{"formula": "tetragonal Mg2CdHgSe4", "sg": "I-42m, #121", "xc": "PET-OMat-S (machine-learned potential)", "bulk modulus B_0 [GPa]": 44}
{"formula": "monoclinic Cr3Mn3P2", "sg": "C2, #5", "xc": "r²SCAN", "Cr 3d projected DOS at the Fermi level (states/eV per Cr atom)": 0.57, "Mn 3d projected DOS at the Fermi level (states/eV per Mn atom)": 0.64, "P 3p projected DOS at the Fermi level (states/eV per P atom)": 0.16}
{"formula": "monoclinic strontium zinc tungstate", "case": "Zn-site vacancy, in the growth regime where the defect forms most readily", "xc": "r²SCAN with HSE06 band edges", "remark": "The perfect crystal gains by a distortion that a defect or a carrier set off in another calculation, so it is probably unstable at 0 K, and these numbers are for the undistorted form", "energy of formation for net charge +1 with the electron chemical potential at the VBM [eV]": 2.35, "energy of formation for net charge -2 with the electron chemical potential at the VBM [eV]": 5.93}
{"formula": "orthorhombic MnFeGe", "sg": "Pmmn, #59", "case": "at 8 GPa", "xc": "PBEsol+DMFT", "maximum long-time d-shell magnetic moment in the paramagnetic phase [Bohr magnetons]": 2.758, "highest instantaneous on-site magnetic moment of the d electrons [Bohr magnetons]": 3.113}
{"formula": "monoclinic C13H20Cl2N2Ru", "sg": "Cc, #9", "xc": "r²SCAN+rVV10", "principal component of the electric field gradient at the ruthenium site [×10²¹ V/m²]": 5.93, "asymmetry parameter of the electric field gradient at Ru": 0.77, "magnitude of the Ru quadrupole coupling constant [MHz]": 66.0, "Ru NQR frequency ν_NQR (highest line) [MHz]": 18.1}
{"formula": "tetragonal Ta2Ru3Al", "sg": "P4/mmm, #123", "case": "(101)-oriented surface, 5.9-Å-thick slab", "xc": "r²SCAN", "E_surf [J m⁻²]": 3.1}
{"formula": "α-trilithium borate", "case": "absolute temperature 300 K", "xc": "r²SCAN", "phononic part of the thermal conductivity for heat flow along the crystallographic a axis [W/(m·K)]": 8.0, "lattice thermal conductivity along [010] [W/(m·K)]": 6.0, "κ_L,c [W/(m·K)]": 8.0}
{"formula": "CuSiAsS", "sg": "R3m", "xc": "HSE06 with spin–orbit coupling", "undoped a-axis Seebeck coefficient at 600 K [μV K⁻¹]": -336, "undoped a-axis Seebeck coefficient at 900 K [μV K⁻¹]": -273, "undoped c-axis Seebeck coefficient at 600 K [μV K⁻¹]": -325, "undoped c-axis Seebeck coefficient at 900 K [μV K⁻¹]": -187}
{"formula": "rhombohedral Mg4AgAu2", "sg": "R-3m, #166", "xc": "r²SCAN", "elastic modulus c11 [GPa]": 122, "elastic modulus c12 [GPa]": 56.0, "elastic modulus c13 [GPa]": 41.7, "elastic modulus c33 [GPa]": 121, "elastic modulus c44 [GPa]": 32.9, "elastic modulus c14 [GPa]": -4.1}
{"formula": "orthorhombic CaTi2O4", "sg": "Cmcm, #63", "xc": "r²SCAN", "density of states N(E) averaged over approximately E_F ± 0.4 eV [states/eV per atom]": 0.422}
{"formula": "NiSi(BO3)2", "sg": "R-3", "case": "at 600 K", "xc": "r²SCAN+U", "lattice thermal conductivity along the a axis within a single 100 nm grain [W/(m·K)]": 9.5, "lattice thermal conductivity κ_L of an individual 100 nm crystallite along the b axis [W/(m·K)]": 9.5, "c-axis κ_ph within one 100 nm crystallite [W/(m·K)]": 6.0}
{"formula": "type-I clathrate Sr4Si23", "xc": "r²SCAN", "Sr 4d projected DOS at the Fermi level (states/eV per Sr atom)": 0.56, "Si 3p projected DOS at the Fermi level (states/eV per Si atom)": 0.27}
{"formula": "cubic Fr2RbScBr6", "sg": "Fm-3m, #225", "xc": "r²SCAN+rVV10", "average volume of francium atoms by Bader partitioning [Å³]": 48.5, "average volume of rubidium atoms by Bader partitioning [Å³]": 25.5, "average volume of scandium atoms by Bader partitioning [Å³]": 10.2, "average volume of bromine atoms by Bader partitioning [Å³]": 42.7}
{"formula": "rhombohedral InAlO3", "sg": "R3c, #161", "case": "(11-20)-oriented surface, 5.1-Å-thick slab", "xc": "HSE", "theoretical minimum direct band gap [eV]": 3.161}
{"formula": "tetragonal Ag5Zn2", "sg": "I4/mmm, #139", "xc": "r²SCAN+SOC", "atomic volume [A^3/atom]": 16}
{"formula": "monoclinic Hf2PS2", "sg": "C2/m, #12", "xc": "OFR2", "density of states N(E) averaged over approximately E_F ± 0.4 eV [states/eV per atom]": 0.294}
{"formula": "monoclinic Zn3Rh2GeO8", "sg": "C2/m, #12", "xc": "r²SCAN", "atomic volume [A^3/atom]": 11}
{"formula": "rhombohedral Li3Y3NpTe8", "sg": "R-3m, #166", "xc": "r²SCAN+rVV10", "atomic volume [A^3/atom]": 30}
{"formula": "monoclinic Zr2TiPd2Ni2As4", "sg": "Pm, #6", "case": "(001) biaxial strain, ε = -1.5%", "xc": "r²SCAN", "ΔE vs. the undeformed cell [meV atom⁻¹]": 5.891, "direction-averaged in-plane stress σ_ip (positive for tension) [GPa]": -3.768}
{"formula": "Cu2Ti3Sb(PO4)6", "sg": "R3", "xc": "r²SCAN+U", "Cu 3d orbital occupancy per atom": 9.9, "centroid of the occupied Cu 3d PDOS (E_VBM = 0) [eV]": -1.44, "Ti 3d orbital occupancy per atom": 1.9, "centroid of the occupied Ti 3d PDOS (E_VBM = 0) [eV]": -5.86, "Sb 5s orbital occupancy per atom": 0.7, "centroid of the occupied Sb 5s PDOS (E_VBM = 0) [eV]": -13.15}
{"formula": "tetragonal CoIn6", "sg": "P4/mmm, #123", "xc": "rVV10", "density of states N(E) averaged over approximately E_F ± 0.4 eV [states/eV per atom]": 0.623}
{"formula": "monoclinic KAg2Sb2", "sg": "C2/m, #12", "xc": "r²SCAN+rVV10", "principal component of the electric field gradient at the potassium site [×10²¹ V/m²]": -0.15, "asymmetry parameter of the electric field gradient at K": 0.70, "magnitude of the K quadrupole coupling constant [MHz]": 0.220, "K NQR frequency ν_NQR (highest line) [MHz]": 0.119, "principal component of the electric field gradient at the silver site [×10²¹ V/m²]": 2.55, "asymmetry parameter of the electric field gradient at Ag": 0.38}
{"formula": "tetragonal LaMgIrGe2", "sg": "I-4m2, #119", "xc": "r²SCAN", "interband ε_2 at 3 eV": 10, "interband ε_2 at 5 eV": 14}
{"formula": "cubic MgScIr4", "sg": "F-43m, #216", "case": "using the MgYIr4 cell parameters", "xc": "GGA-PBEsol", "Poisson's ratio (Voigt–Reuss–Hill average)": 0.325, "longitudinal acoustic velocity (polycrystalline average) [km s⁻¹]": 4.586, "polycrystalline transverse sound velocity [km s⁻¹]": 2.336, "elastic Debye temperature θ_D [K]": 303.8}
{"formula": "hexagonal BaPd3Ga2", "sg": "P6/mmm, #191", "case": "Si at the Ga position, 1 of 12 replaced", "xc": "r²SCAN+SOC", "density of states N(E) averaged over approximately E_F ± 0.4 eV [states/eV per atom]": 0.352}
{"formula": "Sr3BiO6", "sg": "R-3", "xc": "r²SCAN", "magnitude of the O spin magnetic moment with spin-orbit coupling [Bohr magnetons]": 0.16, "total spin moment M_spin with spin–orbit coupling (SOC) [μB per formula unit]": 1.00}
{"formula": "Pr3Lu3CrSbTe", "sg": "Pnnm", "xc": "r²SCAN+DMFT at 600 K with a fixed double counting", "remark": "4f levels left out", "DMFT magnetic-ion character of the band-edge states (lesser of the two edge values, 0 if there is no gap or a broad band defines it) [%]": 0.00}
{"formula": "2H-YCuO2", "sg": "P63/mmc, #194", "case": "Y interstitial", "xc": "r²SCAN with HSE06 band edges", "unpaired-spin count for q = -3": 0.00}
{"formula": "RbSb2Se4", "sg": "P-1", "case": "holes", "xc": "r²SCAN with spin–orbit coupling", "remark": "The undoped crystal's own electrons and holes change the coefficient by 10 μV/K or more up to 10¹⁸ per cm³ at 900 K, and the second set's often at heavier doping and lower temperature too. Those values hang on the gap, and on giving electrons and holes the same relaxation time. r2SCAN usually makes a gap too narrow. HSE06 gives these bands a gap of 1.56 eV", "thermoelectric power at 900 K and a carrier density of 1e+18 cm⁻³ [μV K⁻¹]": 638, "thermoelectric power at 900 K and a carrier density of 1e+19 cm⁻³ [μV K⁻¹]": 469, "thermoelectric power at 900 K and a carrier density of 1e+20 cm⁻³ [μV K⁻¹]": 273, "thermoelectric power at 900 K and a carrier density of 1e+21 cm⁻³ [μV K⁻¹]": 99}
{"formula": "orthorhombic Co3Cu2Al8", "sg": "Cmmm, #65", "xc": "GGA-PBEsol", "bulk modulus B_0 [GPa]": 128}
{"formula": "L12 Pt3Zn", "sg": "Pm-3m", "case": "neutral Zn vacancy, Zn-rich", "xc": "r²SCAN", "energy of formation [eV]": 2.1}
{"formula": "Ba2Cu3F12", "sg": "P-1", "xc": "r²SCAN", "net magnetization [μB/atom]": 0.0}